First-principles data

Q: What does PBEsol give for a (100)-oriented CaO₃ surface (Aea2) (film thickness 11.3 Å)?
A: The surface energy γ is 0.56 J/m².